First-principles data

## Ni2PdPt3Sb6 (R-3)
OFR2 results
cell volume V (hexagonal axes): 696.5 Å³
number of formula units Z: 3